## InB₃Sb₄ (space group P4̄m2)
MACE-MPA-0 (machine-learned potential) results
remark: doubtful: it relaxed to a cell whose proportions differ from the given one's by over 8%; without LO-TO splitting
highest optical phonon frequency at Γ: 470 cm^-1

## MnAl₁₂ (space group Im3̄), substitutional lithium impurity at the manganese site, 1 out of 4
DFT (PBEsol) results
electronic density of states near the Fermi level (within about 0.4 eV): 0.357 states/eV per atom

## Ge₂As₂Te₅ (space group P3̄m1), substitutional palladium impurity at the germanium site, 12.5% Pd substitution
DFT (r2SCAN) results
theoretical HOMO-LUMO gap: 0.000 eV

## Ba₂AuZnN (space group P2₁/m)
r²SCAN+rVV10 results
bulk modulus B_0: 27 GPa

## MgIrO₄ (space group P2₁/c)
DFT (r2SCAN) results
average Bader volume of Mg: 4.6 Å3
average Bader volume of Ir: 10.6 Å3
average Bader volume of O: 12.4 Å3

## La₃Ni₄Sb₄ (space group Immm)
DFT (r2SCAN) results
average imaginary part of the interband relative permittivity (800–2500 nm): 27

## Sr₃AgGa₃ (space group C2/m)
DFT (r2SCAN) results
NN Ga–Ga separation: 2.48 angstrom
nearest-neighbour Ag–Ga distance: 2.73 angstrom
nearest-neighbour Sr–Ga distance: 3.28 angstrom
nearest-neighbour Sr–Ag distance: 3.32 angstrom

## Ag₃RhF₆ (space group Fmmm)
DFT (r2SCAN) results
electron effective mass m_e* along the b direction: 0.45 mₑ
electron effective mass along c: 0.71 mₑ
electron m* (∥ a): 0.82 mₑ

## Gd2(CN2)NI (space group Cmmm)
DFT (r2SCAN) results
electron effective mass for density of states calculations: 0.84 mₑ
effective density of states in the conduction band at room temperature: 1.9e+19 cm⁻³
energy difference from the first conduction band to the next with the same spin: 0.37 eV
effective mass of holes: 1.5 mₑ
hole DOS effective mass: 1.9 mₑ
effective density of states for holes at room temperature: 6.3e+19 cm⁻³

## ordered RaTe₀.₂₅Se₀.₇₅ (space group Pmmm)
hybrid DFT (HSE06) results
theoretical smallest direct gap: 2.79 eV
theoretical SOC-corrected band gap: 2.53 eV
theoretical smallest direct gap including spin–orbit coupling (SOC): 2.53 eV

## CaAuPtGe2 (space group I-4m2)
DFT (PBEsol) results
average volume per atom: 19.4 Å³/atom

## La₆PdTe₂ (space group P6̄2m)
r²SCAN+rVV10 results
Fermi-level density of states g(E_F) in the presence of SOC: 0.80 per eV per atom

## Nb5S2 (space group I4/mmm), (001) surface, ending in S over Nb
r²SCAN+rVV10 results
Δz of surface S (positive away from the slab center): 0.01 angstrom

## Rb3PaO4 (space group Cmmm)
DFT (r2SCAN) results
enthalpy of formation: -2.59 eV atom⁻¹

## trigonal CaCd₂P₂(101̄1) on orthorhombic copper selenophosphate (010)
r²SCAN+rVV10 results
work of separation per unit area: 0.602 J/m^2
shortest nearest-neighbour distance across the interface: 2.18 angstrom
interfacial dipole: -0.680 eV

## Lu2ZnS4 (space group Pnma)
DFT (r2SCAN) results
stiffness coefficient c44: 35.7 GPa
stiffness coefficient c55: 35.3 GPa
stiffness coefficient c66: 32.8 GPa

## Li₂CuO₂ (lithium cuprate) (space group C2/m)
r²SCAN+U results
average Bader volume of Li: 2.9 Å3
average Bader volume of Cu: 10.8 Å3
average Bader volume of O: 14.5 Å3

## Rb2Na2Mg3ZnAs4 (space group Fmm2)
DFT (PBEsol) results
average volume per atom: 25.8 Å³/atom

## Zr₆NiSn₂H₁₀ (space group P6̄2c)
DFT (r2SCAN) results
4d-projected electron count per Zr site in the occupied bands: 3.2
occupied Zr 4d band center relative to the Fermi level: -3.16 eV
3d-projected electron count per Ni site in the occupied bands: 8.9
occupied Ni 3d band center relative to the Fermi level: -2.39 eV
5s-projected electron count per Sn site in the occupied bands: 1.3
occupied Sn 5s band center relative to the Fermi level: -8.22 eV

## TaPtS2Se2 (space group Cm)
r²SCAN+D3(BJ) results
cell length a: 13.20 angstrom
unit-cell parameter b: 3.507 angstrom
c: 5.998 angstrom
mass per unit volume: 7.989 g/cm³
mean nearest-neighbour distance: 2.436 angstrom
conventional-cell β: 116.4 deg

## Hf₂AlSi (space group Amm2)
DFT (r2SCAN) results
volume-specific absorption cross-section σ_abs/V of a small sphere in H₂O (400–700 nm): 13 μm²/μm³
volume-specific absorption cross-section σ_abs/V of a small sphere in H₂O (700–1350 nm): 6.0 μm²/μm³

## CaBiBO₄ (space group C2/m)
SevenNet-l3i5 (machine-learned potential) results
average volume per atom: 13.9 Å³/atom

## MgZr6Zn (space group P4/mmm)
DFT (r2SCAN) results
V_zz at the Mg nucleus: -0.04 ×10²¹ V/m²
V_zz at the Zn nucleus: -0.11 ×10²¹ V/m²
Zn quadrupolar asymmetry parameter η_Q: 0.00
Zn quadrupolar coupling constant C_Q (absolute value): 0.313 MHz
highest zero-field quadrupole resonance frequency of the Zn nuclei: 0.094 MHz

## tetragonal NbGa₃(112) on orthorhombic lanthanum rhodate (110)
r²SCAN+rVV10 results
shortest nearest-neighbour distance across the interface: 1.91 angstrom
interfacial dipole: 1.38 eV